Calculated properties

Formula & Space group & Method & Remark & Result \\
\hline
cubic rubidium cobalt fluoride (RbCoF₃) & Pm-3m & r2SCAN+U & - & unit cell volume 70.05 Å³; number of atoms in the cell 5 \\
rhombohedral NiCrF₆ & R-3 & PBEsol & not the ground state & conventional cell volume (hexagonal axes) 275.5 Å³; number of formula units Z 3 \\
rhombohedral Zn₂SeTe & R3m & Stillinger-Weber (force field) & - & unit-cell volume (hexagonal axes) 307.7 Å³; number of formula units Z 3 \\
rhombohedral Cs₅CuSbAs & R3m & PET-OMat-S (machine-learned potential) & - & cell volume V (hexagonal axes) 1040 Å³; number of formula units Z 3 \\
orthorhombic Rb₂AuCuO₄ & Amm2 & LDA+U & - & cell volume (16 atoms) 305.7 Å³ \\
tetragonal LaTi₂PdIr & I4mm & HSE06 & - & cell volume 203.2 Å³; number of atoms in the cell 10; volume per atom 20.32 Å³ \\
Ba2HfGeO6 & Fm-3m & PBE & - & volume of the conventional unit cell (40 atoms) 538.4 Å³; volume per atom 13.46 Å³ \\
La3Ga2 & I4/mmm & PBEsol & - & unit cell volume 267.5 Å³; number of atoms in the cell 10 \\
monoclinic Li₂ZnThTe₄ & P2/m & PET-OMat-S (machine-learned potential) & - & volume of the unit cell 227.8 Å³; number of formula units Z 1; volume per atom 28.48 Å³ \\
hexagonal Hf₃Zr₃GaBi₂ & P-62m & HSE06 & - & unit cell volume 200.5 Å³; number of atoms in the cell 9; volume per atom 22.28 Å³ \\
monoclinic NaHfVSe₄ & Cm & r2SCAN+rVV10 & - & cell volume (Z = 2) 341.3 Å³ \\
cubic Si₃P₄ & I-43d & PBEsol & - & cell volume V 503.2 Å³; number of atoms in the cell 28 \\
Ni2SSe & P-6m2 & PBEsol & - & unit-cell volume 55.05 Å³; number of formula units Z 1 \\
VMo4 & Fmmm & PET-OMAD-S (machine-learned potential) & - & unit cell volume (20 atoms) 297.1 Å³ \\
orthorhombic TiGeMoS₄ & Pbcm & r2SCAN+rVV10 & - & conventional cell volume (Z = 4) 506.0 Å³; volume per atom 18.07 Å³ \\
alpha-tin & Fd-3m & r2SCAN & - & volume of the conventional unit cell (8 atoms) 282.9 Å³ \\
In4AsP2Sb & P-42m & PET-MAD-S 1.6 (machine-learned potential) & - & volume of the conventional unit cell 228.2 Å³; number of atoms in the cell 8; volume per atom 28.53 Å³ \\
Lu2TaNbO8 & P-1 & PBEsol & - & unit cell volume 281.4 Å³; number of formula units Z 2; volume per atom 11.72 Å³ \\
triclinic BiAsO₃ & P-1 & r2SCAN & - & unit-cell volume 970.2 Å³; number of atoms in the cell 60 \\
tetragonal BaMg₄Pd₂ & P4₂/mnm & r2SCAN & - & unit cell volume 319.2 Å³; number of atoms in the cell 14 \\
trigonal NaHgNiF₆ & P-31c & PBE+U & - & unit cell volume 251.1 Å³; number of atoms in the cell 18 \\
monoclinic AgHgBr₃ & P2₁/m & r2SCAN+D4 & - & volume of the conventional unit cell 294.3 Å³; number of formula units Z 2 \\
Cs2O2 & Immm & r2SCAN+rVV10 & - & unit-cell volume 203.4 Å³; number of formula units Z 2 \\
tetragonal ordered CuIn₀.₅Ga₀.₅ & P4/mmm & r2SCAN+SOC & - & unit-cell volume (4 atoms) 61.24 Å³ \\
monoclinic Sr₂Ga & C2/m & r2SCAN+rVV10 & - & unit-cell volume (12 atoms) 477.6 Å³; volume per atom 39.80 Å³ \\
orthorhombic InGa₂AlSb₄ & Pmm2 & PET-OMat-S (machine-learned potential) & - & volume of the conventional unit cell (8 atoms) 253.0 Å³; volume per atom 31.62 Å³ \\
cubic lead hafnate & Pm-3m & PBEsol & - & cell volume V 69.28 Å³; number of formula units Z 1; volume per atom 13.86 Å³ \\
monoclinic HfSnS₃Se & Pm & SevenNet-0+D3(BJ) (machine-learned potential) & - & cell volume V (Z = 1) 134.2 Å³ \\
orthorhombic Ba₂SnTiO₆ & Pmm2 & PBE & - & volume of the unit cell 139.6 Å³; number of formula units Z 1 \\
cubic perovskite strontium ferrate(IV) & Pm-3m & BEEF-vdW & - & unit-cell volume (5 atoms) 57.96 Å³ \\
tetragonal AgGaGeSe₄ & I-4 & r2SCAN+rVV10 & - & cell volume V (Z = 2) 347.6 Å³; volume per atom 24.83 Å³ \\
half-Heusler CdCuSb & - & HSE06 & - & unit cell volume (12 atoms) 254.3 Å³ \\